First-principles data

Formula	Space group	System	Theory	Mean isomer shift against Ir metal [mm/s]
Ir3 Rh7	#12	193Ir Mössbauer effect	DFT-r2SCAN	0.62
NbIr3In2	P4/mmm	193Ir Mössbauer spectrum	DFT-r2SCAN	-0.29
LaIr3P2	C2/m	193Ir Mössbauer spectrum	DFT-r2SCAN	-0.70
Ir5 Mg1 Sc4	#123	193Ir Mössbauer effect	DFT-r2SCAN	0.84
Ir3 Ti2 V1	#47	193Ir Mössbauer effect	DFT-r2SCAN	1.27
Ir3 La2 Rh1 Sn4	#115	193Ir Mössbauer effect	DFT-r2SCAN	0.01
Ir4 Mn1 Si3 Y2	#115	193Ir Mössbauer effect	DFT-r2SCAN	0.80
B3 Ir4 Zn1	#47	193Ir Mössbauer effect	DFT-r2SCAN	-0.48